amorphous Al57Si20B16Sr7 oxide by r²SCAN with HSE06's shift (remark: a learned potential made the glass) → calculated Tauc gap 6.216 eV, refractive index at 633 nm 1.616
amorphous Ge$_{0.19}$Te$_{0.63}$Se$_{0.18}$ by r²SCAN with HSE06's shift (remark: a learned potential made the glass; this method failed a lab check: Tauc gap, between like materials) → calculated Tauc gap 0.782 eV
amorphous In$_{0.06}$Se$_{0.67}$S$_{0.27}$ by r²SCAN with HSE06's shift (remark: a learned potential made the glass; this method failed a lab check: Tauc gap, between like materials) → calculated Tauc gap 1.509 eV
amorphous Al$_{0.94}$Te$_{0.06}$O$_{1.53}$ by r²SCAN with HSE06's shift (remark: a learned potential made the glass) → calculated Tauc gap 5.243 eV, refractive index at 633 nm 1.730
amorphous Zr$_{0.83}$Hf$_{0.1}$Al$_{0.07}$O$_{1.965}$ by r²SCAN with HSE06's shift (remark: a learned potential made the glass) → calculated Tauc gap 5.086 eV, refractive index at 633 nm 2.157
amorphous Ga$_{0.26}$Sb$_{0.2}$Te$_{0.54}$ by r²SCAN with HSE06's shift (remark: a learned potential made the glass; this method failed a lab check: Tauc gap, between like materials) → calculated Tauc gap 0.813 eV
amorphous Ge31Si22Te30Se17 by r²SCAN with HSE06's shift (remark: a learned potential made the glass; this method failed a lab check: Tauc gap, between like materials) → calculated Tauc gap 0.965 eV
amorphous Al55Hf45 oxide by r²SCAN with HSE06's shift (remark: a learned potential made the glass) → calculated Tauc gap 5.801 eV, refractive index at 633 nm 1.888
amorphous Hf$_{0.59}$Si$_{0.22}$Al$_{0.19}$O$_{1.905}$ by r²SCAN with HSE06's shift (remark: a learned potential made the glass) → calculated Tauc gap 5.78 eV, refractive index at 633 nm 1.888
amorphous Hf$_{0.9}$Zr$_{0.1}$O$_x$ by r²SCAN with HSE06's shift (remark: a learned potential made the glass) → calculated Tauc gap 5.282 eV, refractive index at 633 nm 2.115
amorphous Sn$_{0.47}$In$_{0.32}$Al$_{0.21}$O$_{1.735}$ by r²SCAN with HSE06's shift (remark: a learned potential made the glass) → calculated Tauc gap 2.540 eV, refractive index at 633 nm 2.001
amorphous Hf$_{0.93}$Zr$_{0.07}$O$_x$ by r²SCAN with HSE06's shift (remark: a learned potential made the glass) → calculated Tauc gap 5.385 eV, refractive index at 633 nm 2.104